Simulation summary

| formula | symmetry | theory | result |
|---|---|---|---|
| Br1 Ca2 N1 | R-3m, No. 166 | PBE+D3(BJ) | unit cell volume (hexagonal axes, 12 atoms) 239.6 Å³; volume per atom 19.97 Å³ |
| Cd1 Hg2 Se6 Zn3 | Pmm2, No. 25 | Stillinger-Weber (force field) | volume of the unit cell (12 atoms) 303.1 Å³ |
| Zr3Ni3Ge2Si | P-62m | r2SCAN | unit cell volume 137.8 Å³; number of formula units Z 1 |
| Ca1 N1 Nb1 O2 | P4mm, No. 99 | r2SCAN | unit cell volume (5 atoms) 68.58 Å³ |
| BaGeO3 | P212121 | PBEsol | unit-cell volume 334.7 Å³; number of formula units Z 4 |
| In4 P1 Sb3 | P-4m2, No. 115 | PET-MAD-S 1.6 (machine-learned potential) | unit cell volume 259.5 Å³; number of formula units Z 1 |
| In3 Sc1 Se6 | P-4m2, No. 115 | r²SCAN+rVV10 | unit-cell volume 2138 Å³; number of formula units Z 8 |
| Ge3 K1 O9 Ta1 | P-6c2, No. 188 | r²SCAN+rVV10 | unit cell volume 426.2 Å³; number of formula units Z 2 |